RbSnI₃ [R3c, No. 161] was studied in hybrid DFT (HSE06), where its calculated band-gap energy equals 1.2 eV.

Within DFT (r2SCAN), LiZrS₂ [R-3m, No. 166] is found to have a volume per atom of 18 Å³/atom.

Within DFT (r2SCAN), SrTl₂Ga₂ [I4/mmm, No. 139] is found to have a density of 8.02 g/cm³, an E_hull (compound itself excluded from the hull) of 82 meV atom⁻¹, an atomization energy per atom of 2.62 eV/atom and an electronic density of states at the Fermi level N(E_F) of 0.20 per eV per atom.

Within r²SCAN+D4, NaAuC₂N₂ [R-3, No. 148] (+1% equibiaxial strain in (0001)) is found to have an E_strain of 0.184 meV atom⁻¹ and an average in-plane stress (tensile positive) of 0.319 GPa.

Ta₃V [Fm-3m, No. 225] was studied in DFT-PBEsol, where its bulk modulus K equals 203 GPa.

BaCd [Pm-3m, No. 221] was studied in DFT (r2SCAN), where its density equals 5.45 g/cm³, its E_hull (compound itself excluded from the hull) equals -27 meV atom⁻¹, its atomization energy per atom equals 1.90 eV/atom and its electronic density of states at the Fermi level N(E_F) equals 0.71 per eV per atom.

HfPb [Fm-3m] was studied in r²SCAN+rVV10, where its ΔE_f equals 0.1 eV/atom.

Within AM05, D022 TaAl₃ [I4/mmm, No. 139] (pressurized to 3 GPa) is found to have an electronic DOS in a window of about ±0.2 eV centered on the Fermi energy of 0.152 states/eV per atom and an average Fermi velocity of 3.554 10⁵ m/s.